DFT results

SiH3(OH) (Cc) / rev-vdW-DF2 / volume of the conventional unit cell (Z = 4) 267.8 Å³
monoclinic CdMg5O6 (C2/m) / GGA-PBE / volume of the conventional unit cell 248.6 Å³ / number of atoms in the cell 24
monoclinic MgAs2 (P21/m) / HSE / volume of the conventional unit cell (6 atoms) 121.1 Å³ / volume per atom 20.19 Å³
tetragonal TlPdYO4 (I4mm) / GGA-PBE / volume of the conventional unit cell 188.6 Å³ / number of formula units Z 2
tetragonal Ni2KS2 (I4/mmm) / HSE (remark: doubtful: it relaxed to a cell whose proportions differ from the given one's by over 8%) / volume of the conventional unit cell (Z = 2) 184.7 Å³
monoclinic Pt2Y2Te5 (C2/m) / r2SCAN+rVV10 / volume of the conventional unit cell (Z = 16) 4242 Å³ / volume per atom 29.46 Å³
orthorhombic W2SSe3 (Pmn21) / r2SCAN+D3(BJ) / volume of the conventional unit cell 239.1 Å³ / number of formula units Z 2 / volume per atom 19.93 Å³
monoclinic AgNCO (P21/m) / PBEsol+D3(BJ) / volume of the conventional unit cell 103.6 Å³ / number of atoms in the cell 8
GeCTe4 (Cc) / MACE-MPA-0 (machine-learned potential) / volume of the conventional unit cell 796.1 Å³ / number of formula units Z 4 / volume per atom 33.17 Å³
calcite-type NiCO3 / B3LYP / volume of the conventional unit cell (hexagonal axes, Z = 6) 278.4 Å³ / volume per atom 9.280 Å³
tetragonal SnZn2Ag2 (P4/mbm) / r²SCAN / volume of the conventional unit cell 181.9 Å³ / number of formula units Z 2
LaPdSi (P21/c) / r²SCAN / volume of the conventional unit cell 520.6 Å³ / number of formula units Z 8
orthorhombic Mg21O20 (Pmmm) / r²SCAN / volume of the conventional unit cell (41 atoms) 453.1 Å³
In (R-3m) / GGA-PBEsol / volume of the conventional unit cell (hexagonal axes, 3 atoms) 78.04 Å³
monoclinic Ga2InZr6N3 (C2/m) / MACE-MPA-0 (machine-learned potential) / volume of the conventional unit cell 401.3 Å³ / number of formula units Z 2 / volume per atom 16.72 Å³
rhombohedral ordered PtGa0.75Al0.25 (R3) / r²SCAN / volume of the conventional unit cell (hexagonal axes) 354.7 Å³ / number of atoms in the cell 24 / volume per atom 14.78 Å³